Computed values

r2SCAN meta-GGA predicts that SrCuZnAl (R3m) has a Fermi-level DOS projected onto Sr 4d orbitals (per eV per Sr atom) of 0.58, a Fermi-level DOS projected onto Cu 3d orbitals (per eV per Cu atom) of 0.067, a Fermi-level DOS projected onto Zn 3d orbitals (per eV per Zn atom) of 0.010 and a Fermi-level DOS projected onto Al 3p orbitals (per eV per Al atom) of 0.42.

r²SCAN+rVV10 predicts that SrPtBi (Pnma) has a Fermi-level DOS projected onto Sr 4d orbitals (per eV per Sr atom) of 0.39, a Fermi-level DOS projected onto Pt 5d orbitals (per eV per Pt atom) of 0.36, a Fermi-level DOS projected onto Bi 6s orbitals (per eV per Bi atom) of 0.021 and a Fermi-level DOS projected onto Bi 6p orbitals (per eV per Bi atom) of 0.57.